Compound  Space group  Method  Remark  Result
LiBeGe  P4/nmm, tetragonal  r²SCAN+rVV10  -  net magnetic moment per formula unit 0.00 μB
ErAu4  I4/m, tetragonal  HSE06  other calculations of this phase find no net moment  total spin moment 2.55 μB per formula unit
Mg13Mn  C2/m, monoclinic  r2SCAN  not the ground state  net moment 3.50 μB per formula unit
Ag37Bi2  P-3, trigonal  r2SCAN  -  magnetic moment per formula unit 0.00 μB
CsBaPt4  F-43m, cubic  PBE  -  net magnetic moment 0.00 μB/formula unit
Fe2Ga2Ge3  P-4m2, tetragonal  r2SCAN  the magnetic order is undecided  net magnetic moment 5.17 μB/formula unit
La3PaO7  Cmcm, orthorhombic  HSE06  -  magnetic moment 0.00 μB/formula unit
VO[BO2(OH)2]  P-1, triclinic  r²SCAN+U+rVV10  -  magnetic moment 0.00 μB per formula unit
Ca3Co2O4Br2  Immm  r²SCAN+rVV10  the magnetic order is undecided  net moment 0.00 μB per formula unit
Pu2I2Cl3  C2/m, monoclinic  r²SCAN+rVV10  -  total spin moment 11.00 μB/formula unit
Cu2CdO4  I4_1/a, tetragonal  r2SCAN  -  total magnetic moment 0.00 μB per formula unit
Cs2InAsBr6  Fm-3m, cubic  r²SCAN+rVV10  -  total magnetic moment 0.00 μB per formula unit
Eu4As2O  I4/mmm, tetragonal  PBEsol  -  magnetic moment 27.98 μB per formula unit
CdS  Pm-3n, cubic  r2SCAN  -  total magnetic moment 0.00 μB per formula unit
VOBr  Pmmn, orthorhombic  r²SCAN+U+rVV10  -  net moment per formula unit 0.00 μB
SrSc12S19  P63/mmc  r2SCAN  -  magnetic moment per formula unit 0.00 μB
Na2Cu(C5O5)2·6H2O  P-1, triclinic  r²SCAN+rVV10  -  magnetic moment 1.00 μB/formula unit
Li2TiO2  P6_3/mmc, hexagonal  r2SCAN  -  net moment 0.00 μB/formula unit
Ca2Cr2O5  Pbam, orthorhombic  PBEsol  not the ground state  magnetic moment 5.98 μB/formula unit
CuCo3O4  Cmce, orthorhombic  r²SCAN+U  -  net moment 0.00 μB per formula unit
V6O11F  Pm, monoclinic  r²SCAN+U  -  net moment 7.00 μB/formula unit
CsBaCrF6  F-43m, cubic  r²SCAN+U  the magnetic order is undecided  magnetic moment 3.00 μB/formula unit
AgMnCl3  R3c, rhombohedral  r2SCAN  -  total spin moment 0.00 μB per formula unit
Ce6LuGa  Fm-3m, cubic  PBEsol  -  total spin moment 0.00 μB/formula unit